Formula; System; Theory; Magnetization M [μ_B/atom]
B19 TiAu; +0.5% (001) biaxial strain; AM05; 0.22